Calculated properties

| crystal | space group | case | theory | inertial (conductivity) effective mass at 300 K with 10²⁰ electrons/cm³ [mₑ] | n-type PF_max (300 K, τ = 10 fs) [μW/(cm K²)] | n-type PF_max (best axis, 300 K, τ = 10 fs) [μW/(cm K²)] | hole m*_cond at p = 10²⁰ cm⁻³ and 300 K [mₑ] | p-type PF_max (300 K, τ = 10 fs) [μW/(cm K²)] | maximum p-type power factor along the best axis at 300 K (τ = 10 fs) [μW/(cm K²)] |
|---|---|---|---|---|---|---|---|---|---|
| OsAs2Se | P21/c | temperature: 300, doping: 20 | r²SCAN with spin-orbit coupling | 0.48 | 2.7 | 3.6 | 0.31 | 2.3 | 4.4 |